DFT results

Ba2Mn2Bi2O in P63/mmc; DFT (r2SCAN); magnetic moment 0.00 μB per formula unit
tetragonal Heusler Rh2FeSn; rev-vdW-DF2; magnetic moment 3.85 μB per formula unit
cubic perovskite BaTiO3; DFT (r2SCAN); magnetic moment 0.00 μB per formula unit
La4C3Br2 in C2/m; DFT (r2SCAN); magnetic moment 0.00 μB per formula unit
CsVF4 in P4/mmm; hybrid DFT (HSE06); magnetic moment 0.00 μB per formula unit
ScMn2Co3 in R3m; DFT (r2SCAN); magnetic moment 11.53 μB per formula unit
MnNiP in Pnma; DFT (PBE) (remark: other calculations of this phase find no net moment); magnetic moment 2.19 μB per formula unit
MgTeO4 in P2/c; r²SCAN+rVV10; magnetic moment 0.00 μB per formula unit
CrPtAl in P63/mmc; DFT (LDA) (remark: not the ground state); magnetic moment 3.08 μB per formula unit
Ba8AuN4 in R-3m; r²SCAN+rVV10; magnetic moment 0.00 μB per formula unit
Cs2NiPdC4N4Br2 in I4/mmm; optPBE-vdW (remark: another spin order may be lower); magnetic moment 2.00 μB per formula unit
full-Heusler Ni2HfSn in Fm-3m; DFT (r2SCAN); magnetic moment 0.00 μB per formula unit
ZrOF2·6H2O in P2/m; DFT (r2SCAN); magnetic moment 0.00 μB per formula unit
Tl4Al3Si3O12F in P-43n; DFT (r2SCAN); magnetic moment 0.00 μB per formula unit
CsVN2 in Fd-3m; DFT (r2SCAN); magnetic moment 0.00 μB per formula unit
C5N4 in I-43m; hybrid DFT (HSE06); magnetic moment 0.00 μB per formula unit
TaGe9 in Pmma; DFT (r2SCAN); magnetic moment 0.00 μB per formula unit
Cu2MnHfS4 in P21/c; r²SCAN+rVV10; magnetic moment 0.00 μB per formula unit
InRu2O6 in P321; DFT (r2SCAN); magnetic moment 0.00 μB per formula unit
SrZr2N2S2 in R-3m; DFT (r2SCAN); magnetic moment 0.00 μB per formula unit
Co4Fe in R-3m; DFT (PBEsol); magnetic moment 8.84 μB per formula unit
FeCdIn8 in C222; DFT (PBE) (remark: another spin order may be lower); magnetic moment 1.67 μB per formula unit
TlLuF6 in Amm2; optB86b-vdW; magnetic moment 0.00 μB per formula unit
Ba2LaCu2NbO8 in Ima2; r²SCAN+U; magnetic moment 0.00 μB per formula unit
NaMnVO4 in R-3; r²SCAN+U; magnetic moment 0.00 μB per formula unit
Mo3OS5 in Cmc21; DFT (r2SCAN); magnetic moment 0.00 μB per formula unit
BaSrF4 in P21/c; DFT (r2SCAN); magnetic moment 0.00 μB per formula unit
SrScAs in P4/nmm; r²SCAN+rVV10; magnetic moment 0.9 μB per formula unit
Fe2Co2PdNi3 in Pmm2; r²SCAN+rVV10 (remark: another spin order may be lower); magnetic moment 11.98 μB per formula unit
VCr3S6 in R-3; DFT (LDA) (remark: not the ground state); magnetic moment 10.43 μB per formula unit
CaTi4O8 in P-1; r²SCAN+U; magnetic moment 0.00 μB per formula unit
Sr2NbN3 in Cmc21; DFT (r2SCAN); magnetic moment 0.00 μB per formula unit